r2SCAN run on Nb2CoAl3 (space group R-3m) finished: unit cell volume (hexagonal axes, 18 atoms) = 264.9 Å³
r2SCAN run on titanium iron phosphide (TiFe2P2) (space group No. 164) finished: unit cell volume = 67.50 Å³, number of atoms in the cell = 5
r2SCAN run on Lu-Rh-Bi compound LuRhBi (space group No. 189) finished: unit-cell volume = 192.9 Å³, number of atoms in the cell = 9, volume per atom = 21.43 Å³
PBE run on strontium indium tantalum oxide (Sr2InTaO6) (space group No. 87) finished: unit cell volume = 276.0 Å³, number of formula units Z = 2, volume per atom = 13.80 Å³